Computed values

Within PBE, RuCoTiSi6 (space group I4mm) is found to have a volume of the conventional unit cell (Z = 2) of 264.8 Å³ and a volume per atom of 14.71 Å³.

Ta₂N (space group No. 58) was studied in r2SCAN, where its unit-cell volume equals 79.56 Å³ and its number of atoms in the cell equals 6.